Calculated properties

the LiH (100) (Fm-3m)/InSb (100) (F-43m) interface was studied in r2SCAN+rVV10 with HSE06 band edges, where its valence band offset (LiH relative to InSb) equals -1.92 eV and its conduction band offset (LiH relative to InSb) equals 1.95 eV.
Within DFT (r2SCAN), Sc2Ge2O7 in P2_1/c is found to have a volume of 12.4 Å^3/atom.
amorphous Ag11Te89 was studied in r2SCAN with HSE06's shift (remark: a learned potential made the glass), where its n at 1550 nm equals 5.546.
the Mo-V compound Mo3V2 in P4/mmm was studied in BEEF-vdW (remark: doubtful: it includes the strain energy of another functional's geometry), where its formation energy equals -0.09 eV/atom.
Within DFT (r2SCAN), scandium zirconium nitride (ScZrN) in P-6m2 is found to have a L* value of 77, a color coordinate a* of 0.00, a b* value of 6 and a metric chroma C*_ab of 6.
the Ti-Rh-Cu compound Ti2Rh9Cu in P4/mmm was studied in DFT (r2SCAN), where its hyperbolic bandwidth equals 0.00 eV and its mean imaginary part of the interband dielectric function from 800 to 2500 nm equals 75.
sodium rhodium telluride (NaRhTe2) in R-3m was studied in DFT (r2SCAN), where its volume equals 25.4 Å^3/atom.
C4H4ClN3 in Cmce was studied in hybrid DFT (HSE06), where its calculated E_g^dir equals 3.39 eV and its calculated band gap with SOC equals 3.39 eV.
palladium chromium selenide (Pd2CrSe4) in P4_122 was studied in DFT (r2SCAN), where its magnetic moment per atom equals 0.00 μ_B/atom.
Ni2Pt2Al5Si3 in Fmm2 was studied in DFT (PBEsol), where its density of states within about 0.4 eV of the Fermi energy equals 0.325 states/eV per atom.
Within DFT (r2SCAN), lanthanum zirconium niobium germanide (La2ZrNbGe2) in Immm is found to have a lowest q = 0 optical phonon frequency ν_opt (minus sign if imaginary) of 72.36 cm-1.
Na on Ca's site in Ca2(Se2O5)(SeO3) in P-1 (site 2i at 0.21 0.34 0.04) was studied in hybrid DFT (HSE06) (remark: further charges may be stable), where its transition level ε(+1/−1) measured from the VBM equals 0.96 eV and its transition level ε(+1/−1) measured down from the CBM equals 3.97 eV.
Within r2SCAN with HSE06 band edges, a Zr substitutional on Ta in B-Ta2O5 (in the growth that favours it most) is found to have a defect formation energy with E_F halfway between the VBM and CBM of 0.62 eV.
ordered Sn0.6Si0.3Ge0.1 in R3m (-1% uniaxial strain along [11-20]) was studied in DFT (PBEsol), where its lowest q = 0 optical phonon frequency ν_opt (minus sign if imaginary) equals 29.02 cm-1.
Within r2SCAN shifted to the HSE06 gap, potassium silver fluoride (KAg5F6) in C2/m is found to have a long-wavelength refractive index of 1.81, a clamped-ion dielectric permittivity ε(∞) of 3.29, a n(589 nm) of 1.88, a Δn (long-wavelength limit) of 0.024, a birefringence at 589 nm of 0.026 and an optical absorption edge at 1 μm⁻¹ (direct transitions only) of 2.76 eV.
Within r2SCAN+rVV10, C14H8CuN6O2 in P-1 is found to have an average QTAIM charge of Cu of 1.08 e, an average QTAIM charge of C of 0.37 e, an average QTAIM charge of O of -0.58 e, an average QTAIM charge of N of -1.01 e and an average QTAIM charge of H of 0.12 e.